{"formula": "Co8Fe4AlSi3", "sg": "Pm-3m", "xc": "r²SCAN-L", "unit-cell volume (Z = 1) [Å³]": 177.9, "volume per atom [Å³]": 11.12}
{"formula": "CrS", "sg": "C2/c", "xc": "OFR2", "unit-cell volume [Å³]": 120.7, "number of formula units Z": 4}
{"formula": "InAl2P3", "sg": "R3", "xc": "GFN1-xTB (tight binding)", "unit-cell volume (hexagonal axes) [Å³]": 829.9, "number of formula units Z": 6}
{"formula": "Na2Ga2As2O", "sg": "R3m", "xc": "r2SCAN", "unit-cell volume (hexagonal axes) [Å³]": 822.4, "number of atoms in the cell": 42}
{"formula": "RbCuPdF5", "sg": "Pnma", "xc": "r2SCAN", "unit-cell volume [Å³]": 483.2, "number of formula units Z": 4}
{"formula": "rock-salt KCl", "sg": "Fm-3m", "xc": "LDA", "unit-cell volume [Å³]": 225.3, "number of atoms in the cell": 8, "volume per atom [Å³]": 28.16}
{"formula": "La3Ni4", "sg": "Immm", "xc": "r2SCAN", "unit-cell volume (14 atoms) [Å³]": 297.2}
{"formula": "B2 PdAl", "xc": "PBEsol", "unit-cell volume (2 atoms) [Å³]": 28.57, "volume per atom [Å³]": 14.28}
{"formula": "SrNiRuB2", "sg": "P4/nmm", "xc": "PBEsol", "unit-cell volume [Å³]": 150.9, "number of formula units Z": 2, "volume per atom [Å³]": 15.09}
{"formula": "PbZn3Se3Te", "sg": "Pmm2", "xc": "HSE06", "unit-cell volume (Z = 1) [Å³]": 226.0}
{"formula": "Ba2Mn3As4", "sg": "Amm2", "xc": "r2SCAN", "unit-cell volume (72 atoms) [Å³]": 1770}
{"formula": "Ca3Fe2O6", "sg": "I4/mmm", "xc": "r²SCAN+U", "unit-cell volume (Z = 2) [Å³]": 274.3, "volume per atom [Å³]": 12.47}
{"formula": "Y2O3 (yttria)", "sg": "R-3m", "xc": "PBE", "unit-cell volume (hexagonal axes, Z = 3) [Å³]": 395.7, "volume per atom [Å³]": 26.38}
{"formula": "Sb2AlAs3", "sg": "P3m1", "xc": "PET-OMAD-S (machine-learned potential)", "unit-cell volume (Z = 1) [Å³]": 182.4}
{"formula": "w-boron nitride", "xc": "PW91", "unit-cell volume (Z = 2) [Å³]": 23.82}
{"formula": "B3PAsSb", "sg": "P3m1", "xc": "LDA", "unit-cell volume [Å³]": 83.87, "number of atoms in the cell": 6}
{"formula": "α-niobyl phosphate", "xc": "r²SCAN+rVV10", "unit-cell volume [Å³]": 164.5, "number of atoms in the cell": 14}
{"formula": "AgCuAl", "sg": "P3m1", "xc": "PBEsol", "unit-cell volume (3 atoms) [Å³]": 43.64}
{"formula": "Sn3CdZn2O6", "sg": "P3m1", "xc": "PBEsol", "unit-cell volume [Å³]": 186.8, "number of atoms in the cell": 12}
{"formula": "Hf4TeSe3", "sg": "C2", "xc": "r2SCAN", "unit-cell volume [Å³]": 325.4, "number of atoms in the cell": 16}
{"formula": "W3Ta3PtAg", "sg": "Pmmm", "xc": "r²SCAN+SOC", "unit-cell volume (Z = 1) [Å³]": 132.8}
{"formula": "TiV2Sn", "sg": "Ama2", "xc": "r2SCAN", "unit-cell volume [Å³]": 264.8, "number of atoms in the cell": 16}
{"formula": "B11 ZrAg", "sg": "P4/nmm", "xc": "PBE", "unit-cell volume [Å³]": 81.19, "number of formula units Z": 2}
{"formula": "Fe3Ni2", "sg": "C2/m", "xc": "MEAM (force field)", "unit-cell volume [Å³]": 116.4, "number of atoms in the cell": 10, "volume per atom [Å³]": 11.64}
{"formula": "hollandite TiO2", "sg": "I4/m", "xc": "PBEsol", "unit-cell volume (24 atoms) [Å³]": 304.6, "volume per atom [Å³]": 12.69}
{"formula": "Hf2TiRh", "sg": "P4/mmm", "xc": "PET-OMat-S (machine-learned potential)", "unit-cell volume [Å³]": 73.85, "number of atoms in the cell": 4}
{"formula": "LuFeC", "sg": "P42/mmc", "xc": "r2SCAN", "unit-cell volume (Z = 2) [Å³]": 87.66}
{"formula": "Sn2CO2", "sg": "I-4m2", "xc": "LDA", "unit-cell volume [Å³]": 141.0, "number of formula units Z": 2}
{"formula": "K2AuP", "sg": "Cmcm", "xc": "PBEsol+D3(BJ)", "unit-cell volume [Å³]": 404.9, "number of formula units Z": 4}
{"formula": "B3 aluminium phosphide", "xc": "PBE", "unit-cell volume [Å³]": 167.0, "number of formula units Z": 4}
{"formula": "ZrTaGa4", "sg": "I-4m2", "xc": "r2SCAN", "unit-cell volume [Å³]": 403.7, "number of atoms in the cell": 24}
{"formula": "PbSb", "sg": "P-6m2", "xc": "PBE", "unit-cell volume (2 atoms) [Å³]": 59.10}